According to DFT (r2SCAN), TiBiTeO$_6$ (P$\bar{3}$1c) has a gap slope with pressure of 0.7 meV/GPa, a calculated gap slope with log volume of -0.10 eV, a calculated least direct gap slope with log volume of 0.03 eV, a log moment slope with log volume of 0.04 and a hydrostatic bulk modulus of 132 GPa.

At the DFT (r2SCAN) level, SrLaN2 (C2/m) shows a quadrupole coupling size (La) of 121 MHz and a highest NQR line (La) of 25.7 MHz.

At the hybrid DFT (HSE06) level, WIr$_2$ intermetallic (Cmcm) (lattice fixed to that of WNi$_2$) shows a calculated band gap of 0.00 eV.

At the DFT (r2SCAN) level, the zirconium nickel platinum silicide Zr$_2$Ni$_3$PtSi$_4$ (P$\bar{4}$m2) shows an electrons per atom (filled shells, Zr 4d) of 3.2, a band centre from the Fermi level (filled shells, Zr 4d) of -2.81 eV, an electrons per atom (filled shells, Ni 3d) of 8.9, a band centre from the Fermi level (filled shells, Ni 3d) of -2.97 eV, an electrons per atom (filled shells, Pt 5d) of 8.9 and a band centre from the Fermi level (filled shells, Pt 5d) of -4.95 eV.

At the DD-PBE0 level, rhombohedral FeBiO$_3$ (uniaxially strained by -1.5% along [0001], zero transverse strain) shows a calculated band gap of 1.98 eV.

According to r²SCAN+U, Na2LiNpCl8 (P2/m) has an energy above hull of 102 meV/atom and a density of 2.90 g/cm³.

According to r²SCAN+U, MnZrB$_2$O$_6$ (R$\bar{3}$) has a mean phonon frequency (Mn) of 178 cm-1, a mean phonon frequency (Zr) of 211 cm-1, a mean phonon frequency (B) of 890 cm-1 and a mean phonon frequency (O) of 498 cm-1.

According to r²SCAN+U, MnFe$_7$P$_8$O$_{32}$ (Pm) has a formation energy of -2.21 eV per atom.

According to r²SCAN+rVV10 with HSE06 band edges, a Cs vacancy defect in CsNiCl3-type CdCsBr$_3$ (remark: further charges may be stable) has an emission width at 300 K (electron capture at charge 0) of 0.58 eV.

According to r²SCAN+rVV10, rhombohedral InF$_3$(10$\bar{1}$4) on a rhombohedral Al$_2$O$_3$(11$\bar{2}$3) substrate has a work of separation of 2.20 J/m², a shortest distance across of 1.72 Å and an interface dipole of 1.61 eV.

At the r²SCAN+rVV10 level, SrK$_2$GeCl$_6$ (R3) shows a field gradient Vzz (Sr) of 1.31 ×10²¹ V/m², a field gradient's asymmetry (Sr) of 0.00, a quadrupole coupling size (Sr) of 9.66 MHz, a highest NQR line (Sr) of 1.61 MHz, a field gradient Vzz (Ge) of 0.21 ×10²¹ V/m² and a field gradient's asymmetry (Ge) of 0.00.

At the r²SCAN+rVV10 level, Hf-Al-Y-O glass (cation ratio Hf:Al:Y = 59:35:6) (remark: a learned potential made the glass) shows a density of 7.333 g/cm³, a Young's modulus of 157.054 GPa, a mean coordination of the cations of 5.794, a mean bond length of 2.038 Å and a formation energy of -3.575 eV/atom.

At the r²SCAN with HSE06 band edges level, a S dopant on a F site in krieselite (Al$_2$GeO$_4$F$_2$) (remark: further charges may be stable) shows an emission width at 300 K (hole capture at charge -1) of 0.67 eV.

According to DFT (r2SCAN), Mn$_3$Pr$_2$Sb$_4$S$_{12}$ (P$\bar{1}$) has a mean field temperature without 4f moments of 208 K, a Curie Weiss temperature without 4f moments of -209 K, a magnon bandwidth of 22 meV, a fastest magnon speed of 7.8 km/s and a slowest magnon speed of 0.95 km/s.

At the DFT (r2SCAN) level, the barium magnesium silicide BaMg$_3$Si$_2$ (C2/m) shows an elastic constant (C46) of -7.3 GPa.

According to DFT (r2SCAN), PrRhIn intermetallic (P$\bar{6}$2m) has a mean interband ε2 from 800 to 2500 nm of 42.

According to MACE-MPA-0 (machine-learned potential), AlAg$_2$BO$_4$ (I$\bar{4}$) has an elastic constant C44 of 50.22 GPa, a Poisson's ratio (Hill average) of 0.362, a longitudinal speed of sound in a polycrystal of 5.677 km/s, a transverse speed of sound in a polycrystal of 2.643 km/s and an elastic Debye temperature of 394.8 K.

According to DFT (r2SCAN), ordered Mg$_{0.9375}$Zn$_{0.0625}$O (P4/mmm) has a hole mass (in the ab plane) of 2.0 m_e.

At the r²SCAN+rVV10 shifted to the HSE06 gap level, PtGa2Br8 (C2/m) shows a refractive index at 589 nm (at 30° from c) of 1.95, a refractive index at 589 nm (along b) of 1.98 and a refractive index at 589 nm (at 35° from a) of 2.14.

According to r²SCAN+rVV10, hexagonal AuSn(0001) on a cubic K$_2$Te(111) substrate (remark: this method failed a lab check: work of separation) has a work of separation of 0.311 J/m².

At the DFT (r2SCAN) level, Hf$_2$TaMn$_9$ intermetallic (R$\bar{3}$m) shows a magnetic moment of 0.00 μB per atom.

At the r²SCAN with HSE06 band edges level, TiSi on Si(111), with segregated C (remark: this method failed its lab check) shows an electron barrier of 0.43 eV and a hole barrier of 0.69 eV.

At the DFT (r2SCAN) level, a (10$\bar{1}$0)-oriented α-Zr surface (P6$_3$/mmc) shows a surface energy of 1.82 J/m². Measurements on Zr (α (hcp), P63/mmc) find a mean surface energy of 1.9 J/m².

At the DFT (PBEsol) level, the gold cadmium arsenide AuCdAs (P3m1) shows a volume of 20.8 Å³ per atom.